With r²SCAN, we obtain for the (10-14) facet of C2 Ce1 Pa1 (R-3m, rhombohedral) a r2SCAN molecular adsorption energy of N2 of -0.92 eV.